DFT results

Crystal; Symmetry; Theory; Imaginary part of the dielectric constant due to interband transitions at 0.5 eV; Imaginary part of the dielectric constant due to interband transitions at 0.75 eV; Imaginary part of the dielectric constant due to interband transitions at 1 eV; Imaginary part of the dielectric constant due to interband transitions at 1.25 eV; Imaginary part of the dielectric constant due to interband transitions at 1.5 eV; Imaginary part of the dielectric constant due to interband transitions at 2 eV
Al₇Mg₆; R-3m; DFT (r2SCAN); 205; 104; 78; 58; 42; 20
C₄IrY₃; C2/m; DFT (r2SCAN); 40; 37; 31; 24; 22; 13